crystal & symmetry & functional & energy below which phonons contribute half of the electrical resistivity at 77 K [meV] \\
\hline
Sc-Mg-Pd compound ScMgPd2 & P4/mmm, tetragonal & r2SCAN & 9.6 \\
zirconium nickel oxide (Zr3NiO) & Cmcm, orthorhombic & r2SCAN & 13 \\
niobium sulfide (Nb3S4) & P6_3/m, hexagonal & r2SCAN & 14 \\
yttrium silver silicide (YAg2Si2) & I4/mmm, tetragonal & r2SCAN & 14 \\